Computed values

According to r²SCAN+rVV10, La3CBi [Cmmm] has a 5d-projected electron count per La site in the occupied bands of 2.1, a 4f-projected electron count per La site in the occupied bands of 0.2, a centre of gravity of the occupied La 4f states with respect to the Fermi energy of -1.59 eV, a 2p-projected electron count per C site in the occupied bands of 3.1, a centre of gravity of the occupied C 2p states with respect to the Fermi energy of -1.91 eV and a 6s-projected electron count per Bi site in the occupied bands of 1.6. At the DFT-r2SCAN level, cubic LiZrNiGa [No. 216] shows a 4p-projected electron count per Ga site in the occupied bands of 2.9 and a barycentre of the filled part of the Ga 4p band referenced to the valence band edge E_v of -1.95 eV.